First-principles data

formula	symmetry	case	method	thermoelectric power from AMSET for 10¹⁹ holes/cm³ at 600 K [μV K⁻¹]
Rb3Au3Sb2	R-3m	temperature: 600, carriers: holes, doping: 19	AMSET in r2SCAN with spin-orbit coupling	491